Calculated properties

Rb3CuTe2 (space group R-3c, no. 167) by r²SCAN+rVV10 -> quadrupole coupling size (Cu) 46.0 MHz, highest NQR line (Cu) 23.0 MHz, field gradient Vzz (Te) 14.0 ×10²¹ V/m², field gradient's asymmetry (Te) 0.00
C26H20N2O2S4 (space group P-1, no. 2) by r²SCAN+rVV10 -> quadrupole coupling size (N) 3.10 MHz, highest NQR line (N) 2.37 MHz
Ga4AlP3Sb2 (space group Cm, no. 8), (010)-oriented surface, 6.1 Å thick by HSE06 -> mean distance to the nearest neighbour 2.405 Å, distance between the film's outermost nuclei 4.845 Å, shortest distance between two atoms 2.313 Å
Ca3Si2As4 (space group P21/c, no. 14), (141)-oriented surface, terminated by 3 Si, with Si beneath by r2SCAN -> tensile surface stress averaged over directions 0.4 N/m
Ni5BeB2 (space group I4/mcm, no. 140) by r2SCAN -> net moment 0.00 μB per atom
BaZn2 (space group C2/c) by r2SCAN -> electron phonon coupling lambda 0.74, three lowest branches share of lambda 50 %, superconducting temperature 2.0 K, superconducting temperature anisotropic 2.0 K, superconducting temperature by McMillan's formula 2.2 K, superconducting temperature by Allen and Dynes formula 2.3 K
Ta3Nb2W3 (space group Immm, no. 71) by r2SCAN -> states at the Fermi level 0.85 per eV per atom
Y3FeGa3Sn2 (space group P-62m, no. 189) by r2SCAN -> energy of formation -0.56 eV per atom
caesium nitrate (space group Pmmn, no. 59) by r2SCAN -> elastic constant (C11) 27.3 GPa, elastic constant (C12) 8.1 GPa, elastic constant (C13) 11.4 GPa, elastic constant (C22) 42.6 GPa, elastic constant (C23) 17.9 GPa, elastic constant (C33) 41.7 GPa
FeNiRh (space group I4mm, no. 107) by r2SCAN -> site moments (Fe) 3.26 μB, site moments (Ni) 0.99 μB, site moments (Rh) 0.88 μB
clinoenstatite-type magnesium metagermanate by r2SCAN -> density 4.43 g/cm³, energy above competing phases -3 meV/atom, cohesive energy 5.15 eV/atom [measured: MgGeO3 (ilmenite, R-3): density = 4.97 g/cm³]
Sr4Cu3Ga (space group Pmm2, no. 25) by r2SCAN -> interband ε2 (3 eV) 5.4, interband ε2 (5 eV) 2.8
PbCdOCl2 (space group P21/c, no. 14) by r2SCAN -> energy above hull 1 meV/atom, cohesive energy 3.25 eV/atom, density 5.88 g/cm³, formation energy with spin-orbit coupling -1.332 eV/atom
TlBr2I (space group P63/mmc, no. 194), point defect Te_{I}, on 1 of 8 sublattice sites by HSE06 (remark: doubtful: it includes the strain energy of another functional's geometry) -> substitution energy 1.21 eV
Fe5Si3 on Si(001), with segregated Al by r²SCAN with HSE06 band edges (remark: this method failed its lab check) -> electron barrier 0.53 eV, hole barrier 0.59 eV
Mg2Rh4GaSn (space group P4/mmm, no. 123) by r2SCAN -> resistivity rise at 300 K 0.37 % per K, resistivity at 77 K 0.61 μΩ cm, resistivity of 8nm wire along best of three axes at 300 K 32 μΩ cm, current weighted mean free path at 300 K 57 nm, Drude lifetime at 300 K 57 fs, electronic thermal conductivity by Wiedemann Franz at 300 K 180 W/(m K)